r²SCAN predicts that NaAuSnSe2 in P2/c has a static dielectric constant ε0 of 20.2.
r²SCAN with HSE06 band edges gives a substitutional silicon impurity at the boron site in Ba2Ca(BO3)2 in C2/m a 300 K emission peak width (FWHM) for capture of a VBM hole by the 0 charge state of 0.91 eV.